* La3NTe3 in C2/m: r2SCAN+rVV10 (remark: elastically unstable) stiffness matrix element C44 5.6 GPa, stiffness matrix element C55 23.7 GPa, stiffness matrix element C66 -3.7 GPa, stiffness matrix element C15 -12.3 GPa, stiffness matrix element C25 2.1 GPa, stiffness matrix element C35 1.9 GPa
* In1 La1 Rh2 in P63/mmc: r2SCAN meta-GGA unscreened free-electron (Drude) plasma energy 3.47 eV, minimum unscreened plasma energy over polarizations 3.13 eV, ħω of the lowest plasmon 10.64 eV, −ε′/ε″ (633 nm) 0.02, solar absorptance αs (opaque) 41 %, T_lum (film thickness 10 nm) 21 %
* Hf2 S2 Se3 Te3 Zr2 in Pm: r2SCAN+D3(BJ)-ATM density of states N(E) averaged over approximately EF ± 0.4 eV 0.146 states/eV per atom
* In5 Y4 in P63/mcm: r2SCAN meta-GGA real part of the dielectric constant at a wavelength of 633 nm -8.1, dielectric loss factor ε″ at 633 nm wavelength 21
* Ni1 O5 Si2 in Pbcn: r2SCAN+U largest atom-resolved magnetic moment 1.71 μ_B, volume magnetization μ0M 0.00 T, energy change from FM to the most stable non-FM ordering -2 meV per magnetic atom
* C12H12AgN3O5 in P-1: r2SCAN+rVV10 B0 18 GPa
* Ca8 Cu1 Pd2 in Cm: r2SCAN meta-GGA average Bader charge of Ca 1.06 e, average Bader charge of Pd -3.00 e, average Bader charge of Cu -2.47 e
* Bi2 Cr1 Hf3 Zr3 in P-62m: r2SCAN meta-GGA abs(CQ) for Zr 31.9 MHz, highest zero-field quadrupole resonance frequency of the Zr nuclei 8.93 MHz, main component Vzz of the EFG tensor at Cr 3.65 ×10²¹ V/m², EFG asymmetry parameter η at the Cr site 0.00, abs(CQ) for Cr 13.2 MHz, highest zero-field quadrupole resonance frequency of the Cr nuclei 6.61 MHz